Calculated properties

compound & symmetry & method & remark & result \\
\hline
BaPt6B3 & P1 & DFT-r2SCAN & - & volume of the unit cell (10 atoms) 164.1 Å³ \\
BaCaSi4 & C2221 & DFT-PBEsol & - & cell volume 547.9 Å³; number of formula units Z 4; volume per atom 22.83 Å³ \\
AgCuAl2 & R3m & DFT (LDA) & - & volume of the conventional unit cell (hexagonal axes, Z = 3) 173.5 Å³ \\
AuCa₂Cu & #123 & MACE-MPA-0 (machine-learned potential) & - & unit cell volume 93.85 Å³; number of formula units Z 1 \\
AlCuTi₂ & #47 & DFT-PBEsol & - & unit cell volume 117.6 Å³; number of formula units Z 2; volume per atom 14.70 Å³ \\
Ta₂CH₂ & #164 & DFT-r2SCAN & - & unit-cell volume 45.65 Å³; number of atoms in the cell 5 \\
NaCrF6 & R-3 & r²SCAN+U & - & unit cell volume (hexagonal axes, 24 atoms) 327.1 Å³ \\
Li2IrMoO6 & R3 & PET-OMat-S (machine-learned potential) & - & unit cell volume (hexagonal axes) 307.2 Å³; number of formula units Z 3; volume per atom 10.24 Å³ \\
1T-NbSe₂ & - & BEEF-vdW & - & conventional cell volume (3 atoms) 69.57 Å³ \\
Al₂Ni₅Pt & #139 & PET-OMat-S (machine-learned potential) & - & volume of the unit cell 191.6 Å³; number of atoms in the cell 16; volume per atom 11.98 Å³ \\
InTaZr₂ & #123 & PET-OMat-S (machine-learned potential) & - & cell volume V 85.94 Å³; number of formula units Z 1; volume per atom 21.48 Å³ \\
Ag₂CuMg & #69 & DFT-PBEsol & - & cell volume V (Z = 4) 249.9 Å³; volume per atom 15.62 Å³ \\
Er₃PaRb₃S₈ & #166 & r²SCAN+rVV10 & - & cell volume V (hexagonal axes) 1275 Å³; number of formula units Z 3; volume per atom 28.33 Å³ \\
AgCoFeV & #47 & DFT (LDA) & doubtful & conventional cell volume 47.54 Å³; number of atoms in the cell 4; volume per atom 11.88 Å³ \\
Cs₄S₃SnTe & #9 & MACE-MPA-0 (machine-learned potential) & - & cell volume V 1664 Å³; number of formula units Z 4; volume per atom 46.22 Å³ \\
Ga2Te & P-1 & r²SCAN+rVV10 & - & volume of the conventional unit cell (Z = 24) 1888 Å³ \\
Ga₂SeTe₃Tl₂ & #42 & PET-OMat-S (machine-learned potential) & - & unit-cell volume 1006 Å³; number of formula units Z 4 \\
CdLi₂Se₄Sn & #121 & r²SCAN+rVV10 & - & cell volume (16 atoms) 410.2 Å³ \\
Ag₃O₄Sb & #91 & DFT-r2SCAN & - & unit cell volume 446.4 Å³; number of formula units Z 4 \\
AlAs₂GeLiSi₆ & #11 & DFT-r2SCAN & - & volume of the conventional unit cell 453.6 Å³; number of atoms in the cell 22 \\
GeNi₄Si₃ & #99 & OFR2 & - & cell volume V 93.94 Å³; number of formula units Z 1 \\
CaO₆Pb₂Sr & #123 & SevenNet-l3i5+D3(BJ) (machine-learned potential) & - & volume of the unit cell (10 atoms) 152.9 Å³ \\
AsIn & - & PET-MAD-S 1.6 (machine-learned potential) & - & volume of the conventional unit cell (Z = 4) 227.3 Å³ \\
quaternary Heusler CoCrFeGe & - & HISS & doubtful & unit-cell volume (16 atoms) 214.9 Å³; volume per atom 13.43 Å³ \\